r2SCAN meta-GGA gives the (001) surface of Na2Li2B2O5 in Cmcm (ending in half a plane of NaO over B) an E_SS − E_V (filled surface states) of 0.26 eV and a mean in-plane tensile surface stress of -1.0 N/m.
r²SCAN+rVV10 predicts that the (0 1 0) facet of NaGa(NH₂)₄ in P2₁/c (terminated by 2 H (out of N₆H₄), with N (out of NaGaNH₂), 2 H, H, NaGaH₂ (out of NaGaNH₂), H, N₆H₂ (out of N₆H₄), H and NaGaNH₂ beneath) has an E_SS − E_V (filled surface states) of 0.85 eV and a mean in-plane tensile surface stress of 0.1 N/m.
r²SCAN+rVV10 gives the (11-2) surface of NiPS3 in C2/m (ending in S over S, Ni, P and S) an E_SS − E_V (filled surface states) of 0.13 eV, an unoccupied surface-state position below the conduction band edge of 0.47 eV and a mean in-plane tensile surface stress of -0.1 N/m.
r2SCAN meta-GGA predicts that the (1 0 1) facet of Sr₂MgMoO₆ in I4/m (terminated by a half-occupied layer of Mg, with O beneath) has an E_SS − E_V (filled surface states) of 0.10 eV and a mean in-plane tensile surface stress of -1.2 N/m.
r²SCAN+U gives the (0 0 1) facet of FeHP₂O₇ in P2₁/c (H-terminated, with Fe beneath) an E_SS − E_V (filled surface states) of 0.74 eV and a mean in-plane tensile surface stress of 0.7 N/m.
r2SCAN meta-GGA predicts that the (110) surface of LaBiAl2O6 in Imm2 (ending in Bi0.5O1.5 (out of BiO2) over Al) has an E_SS − E_V (filled surface states) of 0.28 eV and a mean in-plane tensile surface stress of -1.3 N/m.
r2SCAN meta-GGA gives the (1 0 1) facet of NdMnPO in P4/nmm (P-terminated, with MnO beneath) (remark: 4f levels left out) an E_SS − E_V (filled surface states) of 0.26 eV and a mean in-plane tensile surface stress of 0.9 N/m.
r²SCAN+rVV10 predicts that the (0 0 1) facet of lecontite (NH₄NaSO₄·2H₂O) (H-terminated, with H and 2 O beneath) has an E_SS − E_V (filled surface states) of 0.46 eV and a mean in-plane tensile surface stress of 0.2 N/m.
r2SCAN meta-GGA predicts that the (0 0 1) facet of Eu₂GeB₂O₈ in Pbcn (B-terminated, with a half-occupied layer of Ge, 2 O and O beneath) has an E_SS − E_V (filled surface states) of 0.13 eV and a mean in-plane tensile surface stress of -1.2 N/m.
r2SCAN meta-GGA predicts that the (1 2 0) facet of Na₃GaB₄O₉ in P2₁/m (O-terminated, with O, Na and B beneath) has an E_SS − E_V (filled surface states) of 1.65 eV, an unoccupied surface-state position below the conduction band edge of 0.47 eV and a mean in-plane tensile surface stress of -0.4 N/m.
r2SCAN meta-GGA predicts that the (101̄0) facet of Ba₃CdTa₂O₉ in P3̄m1 (terminated by a half-occupied layer of BaCdO, with 2 O beneath) has an E_SS − E_V (filled surface states) of 0.23 eV, an unoccupied surface-state position below the conduction band edge of 0.94 eV and a mean in-plane tensile surface stress of 0.8 N/m.
r2SCAN meta-GGA predicts that the (1 0 3) facet of Ba₃In₂O₆ in I4/mmm (Ba-terminated, with 2 O beneath) has an E_SS − E_V (filled surface states) of 0.26 eV, an unoccupied surface-state position below the conduction band edge of 0.50 eV and a mean in-plane tensile surface stress of 0.5 N/m.
r2SCAN meta-GGA gives the (10-17) surface of ilmenite-type LiNbO3 in R-3 (ending in O over half a plane of Li, O and Nb2O2) an E_SS − E_V (filled surface states) of 0.20 eV and a mean in-plane tensile surface stress of 0.5 N/m.
r²SCAN+rVV10 gives the (0 1 1) facet of Cs(NH₃)OH in P2₁/c (terminated by H (out of NH₂O), with NHO (out of NH₂O) and CsH beneath) an E_SS − E_V (filled surface states) of 1.02 eV, an unoccupied surface-state position below the conduction band edge of 1.21 eV and a mean in-plane tensile surface stress of 0.1 N/m.
r2SCAN meta-GGA gives the (1 0 1) facet of Sr₂GaSbO₆ in I4/m (terminated by a half-occupied layer of Ga, with O beneath) an E_SS − E_V (filled surface states) of 0.53 eV and a mean in-plane tensile surface stress of -2.0 N/m.
r2SCAN meta-GGA gives the (1 0 0) facet of Rb₂ZnH₄ in Pnma (Rb-terminated, with H beneath) an E_SS − E_V (filled surface states) of 0.15 eV and a mean in-plane tensile surface stress of 0.1 N/m.
r²SCAN+U predicts that the (101̄10) facet of RbFe(SeO₃)(SeO₄) in R3̄m (O-terminated, with O, O and Se beneath) has an E_SS − E_V (filled surface states) of 0.83 eV and a mean in-plane tensile surface stress of 0.9 N/m.
r2SCAN meta-GGA predicts that the (110) surface of K2HfF6 in Fm-3m (ending in 2 F over K2HfF2) has an E_SS − E_V (filled surface states) of 0.20 eV and a mean in-plane tensile surface stress of -0.1 N/m.
r2SCAN meta-GGA gives the (2 1 0) facet of Zn₂Ge₃O₈ in P4₃32 (terminated by O (out of 4 O), with O, a half-occupied layer of Zn, Ge₂O₃, 3 O (out of 4 O) and 2 Zn beneath) an E_SS − E_V (filled surface states) of 1.52 eV, an unoccupied surface-state position below the conduction band edge of 0.12 eV and a mean in-plane tensile surface stress of 0.5 N/m.
r2SCAN meta-GGA predicts that the (0001) facet of SrIr₂O₆ in P3̄1m (terminated by a half-occupied layer of Sr, with 3 O beneath) has an E_SS − E_V (filled surface states) of 0.10 eV and a mean in-plane tensile surface stress of -0.8 N/m.
r2SCAN meta-GGA predicts that the (1 0 1) facet of SrZnO₂ in Pnma (Zn-terminated, with Sr and O beneath) has an E_SS − E_V (filled surface states) of 0.12 eV, an unoccupied surface-state position below the conduction band edge of 0.15 eV and a mean in-plane tensile surface stress of 0.0 N/m.
r²SCAN+U gives the (111) surface of Y2MgVO6 in P21/c (ending in 3 O over O) an E_SS − E_V (filled surface states) of 0.26 eV and a mean in-plane tensile surface stress of 0.7 N/m.
r2SCAN meta-GGA predicts that the (011̄5) facet of Ba₂MgB₆O₁₂ in R3̄ (terminated by 2 O, with O beneath) has an E_SS − E_V (filled surface states) of 0.93 eV, an unoccupied surface-state position below the conduction band edge of 0.44 eV and a mean in-plane tensile surface stress of 0.5 N/m.
r2SCAN meta-GGA predicts that the (1 1 0) facet of Ca₃Sn₂O₇ in Cmc2₁ (terminated by O (out of CaO), with Ca (out of CaO) and SnO₂ beneath) has an E_SS − E_V (filled surface states) of 0.32 eV, an unoccupied surface-state position below the conduction band edge of 0.44 eV and a mean in-plane tensile surface stress of 1.0 N/m.